Q: What does HSE12s give for Sc2ZnAl3 (Pmm2)?
A: The density of electronic states g(E) within roughly 0.2 eV on either side of the Fermi level is 0.351 states/eV per atom.

Task: estimate the r²SCAN+U result for CoPt3O6 (cobalt platinum oxide) (Cmmm, #65).
Answer: m_e* along c 1.3 m₀, effective electron mass in the a direction 2.7 m₀ and electron effective mass along b 4.7 m₀